r2SCAN meta-GGA gives AgTiO3 [P-1, #2] a maximum local spin magnetic moment μ_spin within a sphere of 0.27 μ_B.
r2SCAN meta-GGA gives Ca2LaNi6Zn9 [P6/mmm, #191] a mean Bader atomic volume of calcium of 13.4 Å³, a mean Bader atomic volume of lanthanum of 20.6 Å³, a mean Bader atomic volume of nickel of 15.2 Å³ and a mean Bader atomic volume of zinc of 15.7 Å³.
HSE06 + SOC gives mobile electrons in Ba2TeF2 [I4/mmm, #139] a maximum PF/τ at 300 K with a Seebeck coefficient of at least 100 μV/K in magnitude of 3.5 ×10¹⁰ W/(m K² s), a maximum PF/τ at 600 K with a Seebeck coefficient of at least 100 μV/K in magnitude of 12 ×10¹⁰ W/(m K² s) and a maximum PF/τ at 900 K with a Seebeck coefficient of at least 100 μV/K in magnitude of 28 ×10¹⁰ W/(m K² s).
r2SCAN meta-GGA predicts that LiFe4Ni15 [P4/mmm, #123] has a formation energy of -0.1 eV per atom.
r2SCAN meta-GGA gives α-SrSiO3 [C2/c] a mean Bader atomic volume of strontium of 17.0 Å³, a mean Bader atomic volume of silicon of 2.9 Å³ and a mean Bader atomic volume of oxygen of 18.0 Å³.
r2SCAN meta-GGA gives Au3Pb [Pm-3m] an average volume per atom of 20 Å^3/atom.
r2SCAN + SOC gives mobile electrons in scheelite-type hafnium silicate [I4_1/a, #88] (remark: The electrons are so heavy that they may hop rather than move in bands, which the calculation assumes) a S at carrier concentration 1e+18 cm⁻³ and T = 300 K of -792 uV/K, a S at carrier concentration 1e+19 cm⁻³ and T = 300 K of -594 uV/K, a S at carrier concentration 1e+20 cm⁻³ and T = 300 K of -395 uV/K and a S at carrier concentration 1e+21 cm⁻³ and T = 300 K of -195 uV/K.
r2SCAN meta-GGA gives TaPd5 [Cmmm, #65] (+1.6% equibiaxial strain in (010)) a lowest ω_opt(Γ) (< 0 if imaginary) of 91.88 cm^-1.
MACE-MPA-0 (machine-learned potential) predicts that Ba2PdS [R-3m] (remark: without LO-TO splitting) has a highest-frequency Γ mode without LO–TO splitting of 137 cm^-1.
r2SCAN meta-GGA predicts that Ba3RhPd [P21/m] has an orbital-resolved DOS at EF for Ba 5d (eV⁻¹ per Ba atom) of 0.52, an orbital-resolved DOS at EF for Rh 4d (eV⁻¹ per Rh atom) of 0.56 and an orbital-resolved DOS at EF for Pd 4d (eV⁻¹ per Pd atom) of 0.068.
r2SCAN+rVV10 gives Fm-3m Ir(111) on Pm-3m TiIr3(111) an ideal work of separation (W_sep) of 6.14 J/m2, a shortest interatomic distance across the interface of 2.66 Å and a contact potential difference Φ(film) − Φ(substrate) of 0.52 eV.
r2SCAN meta-GGA gives Ca2Ir4Ga3Ge [P-4m2] an electric field gradient Vzz at Ca of 0.10 ×10²¹ V/m², a η of the EFG at Ca of 0.68, a magnitude of CQ(Ca) of 0.100 MHz, a max. NQR freq. (Ca) of 0.020 MHz, an electric field gradient Vzz at Ge of -1.89 ×10²¹ V/m² and a η of the EFG at Ge of 0.00.